Computed values

ordered Ta2.5Nb1.5N3 [C2/m] by PBEsol+DMFT -> Sommerfeld parameter γ 5.488 mJ/(mol K²)